We ran DFT (r2SCAN) on CaCuGaGe2 (#119) and found that its mean Bader basin volume (Ca) is 14.3 Å³, its mean Bader basin volume (Cu) is 16.1 Å³, its mean Bader basin volume (Ga) is 17.4 Å³ and its mean Bader basin volume (Ge) is 22.8 Å³.
We ran DFT (r2SCAN) on VFeRh2 (#123) and found that its mean Bader basin volume (V) is 9.6 Å³, its mean Bader basin volume (Fe) is 10.9 Å³ and its mean Bader basin volume (Rh) is 16.4 Å³.
We ran r2SCAN+rVV10 on KNaZrCl6 (#163) and found that its mean Bader basin volume (K) is 21.6 Å³, its mean Bader basin volume (Na) is 9.1 Å³, its mean Bader basin volume (Zr) is 11.6 Å³ and its mean Bader basin volume (Cl) is 35.4 Å³.
When Ca2Fe(BO3)2 (P-1) is calculated with r2SCAN+U, the mean Bader basin volume (Ca) is 11.6 Å³, the mean Bader basin volume (Fe) is 9.3 Å³, the mean Bader basin volume (B) is 1.5 Å³ and the mean Bader basin volume (O) is 13.5 Å³.
We ran DFT (r2SCAN) on Ta3VMo8 (#71) and found that its mean Bader basin volume (Ta) is 15.3 Å³, its mean Bader basin volume (V) is 11.2 Å³ and its mean Bader basin volume (Mo) is 16.8 Å³.
We ran DFT (r2SCAN) on ullmannite-type IrSbSe and found that its mean Bader basin volume (Ir) is 20.0 Å³, its mean Bader basin volume (Sb) is 19.9 Å³ and its mean Bader basin volume (Se) is 20.5 Å³.
When La3Y2Ag3 (Immm) is calculated with DFT (r2SCAN), the mean Bader basin volume (La) is 26.7 Å³, the mean Bader basin volume (Y) is 26.2 Å³ and the mean Bader basin volume (Ag) is 32.5 Å³.
When Ca3Ir4Si4 (#71) is calculated with DFT (r2SCAN), the mean Bader basin volume (Ca) is 12.9 Å³, the mean Bader basin volume (Ir) is 26.6 Å³ and the mean Bader basin volume (Si) is 14.6 Å³.
When Ca2CuAg (#11) is calculated with DFT (r2SCAN), the mean Bader basin volume (Ca) is 16.3 Å³, the mean Bader basin volume (Cu) is 31.8 Å³ and the mean Bader basin volume (Ag) is 36.7 Å³.
When HgCd2O3 (#44) is calculated with DFT (r2SCAN), the mean Bader basin volume (Hg) is 22.1 Å³, the mean Bader basin volume (Cd) is 17.6 Å³ and the mean Bader basin volume (O) is 14.5 Å³.
We ran DFT (r2SCAN) on Ca2Rh2As (#43) and found that its mean Bader basin volume (Ca) is 14.4 Å³, its mean Bader basin volume (Rh) is 25.9 Å³ and its mean Bader basin volume (As) is 23.4 Å³.
When In (#69) is calculated with DFT (r2SCAN), the mean Bader basin volume (In) is 26.7 Å³.
We ran r2SCAN+rVV10 on C9H5Cl2NO (#13) and found that its mean Bader basin volume (C) is 9.2 Å³, its mean Bader basin volume (H) is 5.1 Å³, its mean Bader basin volume (O) is 16.3 Å³, its mean Bader basin volume (N) is 13.9 Å³ and its mean Bader basin volume (Cl) is 29.9 Å³.
When NbWNi6 (#25) is calculated with DFT (r2SCAN), the mean Bader basin volume (Nb) is 12.2 Å³, the mean Bader basin volume (W) is 13.7 Å³ and the mean Bader basin volume (Ni) is 11.4 Å³.
When FePd2Te2 (#72) is calculated with DFT (r2SCAN), the mean Bader basin volume (Fe) is 11.3 Å³, the mean Bader basin volume (Pd) is 18.5 Å³ and the mean Bader basin volume (Te) is 30.9 Å³.
When ordered Ba0.5Sr0.5Ga (#123) is calculated with DFT (r2SCAN), the mean Bader basin volume (Ba) is 30.7 Å³, the mean Bader basin volume (Sr) is 20.5 Å³ and the mean Bader basin volume (Ga) is 37.5 Å³.